Calculated properties

| crystal | symmetry | method | result |
|---|---|---|---|
| In0.0625Al0.9375P0.4375Sb0.5625/InP interface, (001) orientation, at the in-plane lattice constant of InP | - | HSE06 + spin-orbit coupling | valence-band offset (In0.0625Al0.9375P0.4375Sb0.5625 minus InP) 0.411 eV; calculated band gap of In0.0625Al0.9375P0.4375Sb0.5625 1.432 eV; calculated band gap of InP 1.384 eV |
| As3B4P | P-43m, No. 215 | the study of doping limits (r2SCAN, against HSE06's band edges) | n-type doping limit below the CBM -0.27 eV; E_pin(p-type) − E_VBM -0.98 eV |